Formula & Space group & experiment & Theory & Result \\
\hline
CaSc$_2$HfO$_6$ & R3 & - & HSE06 & electronic contribution to the dielectric constant 3.82; refractive index 1.95; birefringence magnitude 0.055; sub-gap reflectivity R 0.104; α$_{el}$ 14.4 Å³ per formula unit \\
HfS$_2$ & P2$_1$/m & HfS2 (CdI2 type, P-3m1): electronic permittivity 6.2 (in the basal plane, 298 K, infrared reflectance); HfS2 (P-3m1): refractive index 2.49 & r2SCAN & electronic contribution to the dielectric constant 8.71; ionic contribution to the dielectric constant 7.41; refractive index 2.95; birefringence magnitude 0.287; sub-gap reflectivity R 0.244; α$_{el}$ 10.4 Å³ per formula unit \\